Compound & Symmetry & Method & E_f [eV atom⁻¹] \\
\hline
Ba2Al3GaTe8 & P-42m, tetragonal & r2SCAN & -1.1 \\